{"formula": "Ag2Au2Al", "sg": "C2/m", "xc": "r²SCAN", "cell volume (10 atoms) [Å³]": 168.9}
{"formula": "LuCuO3", "sg": "Pnma", "xc": "r2SCAN+U+rVV10", "cell volume (Z = 4) [Å³]": 214.4}
{"formula": "IrRu7", "sg": "Fm-3m", "xc": "OFR2", "cell volume (32 atoms) [Å³]": 433.1}
{"formula": "HfZrSiO6", "sg": "P3m1", "xc": "CHGNet 0.3.0 (machine-learned potential)", "cell volume [Å³]": 91.57, "number of atoms in the cell": 9, "volume per atom [Å³]": 10.17}
{"formula": "LiYF4", "sg": "I41/a", "xc": "SevenNet-l3i5+D3(BJ) (machine-learned potential)", "cell volume [Å³]": 292.3, "number of atoms in the cell": 24, "volume per atom [Å³]": 12.18}
{"formula": "MgYPdCu", "sg": "F-43m", "xc": "r²SCAN", "cell volume (Z = 4) [Å³]": 298.1, "volume per atom [Å³]": 18.63}
{"formula": "Zn2AsCl", "sg": "I-42d", "xc": "r2SCAN+rVV10", "cell volume [Å³]": 365.3, "number of formula units Z": 4}
{"formula": "TlAg2Zn2(AsO4)3", "sg": "C2/c", "xc": "r²SCAN", "cell volume (80 atoms) [Å³]": 1006}
{"formula": "Al2NP", "sg": "P3m1", "xc": "MACE-MPA-0 (machine-learned potential)", "cell volume [Å³]": 60.80, "number of atoms in the cell": 4, "volume per atom [Å³]": 15.20}
{"formula": "Y2CuAl8", "sg": "P4/mmm", "xc": "r²SCAN", "cell volume (11 atoms) [Å³]": 200.8}
{"formula": "Zn4SeS2Te", "sg": "Cm", "xc": "GGA-PBEsol", "cell volume [Å³]": 353.1, "number of formula units Z": 2, "volume per atom [Å³]": 22.07}
{"formula": "NdCdSn", "sg": "Pnma", "xc": "r²SCAN", "cell volume (Z = 4) [Å³]": 319.7}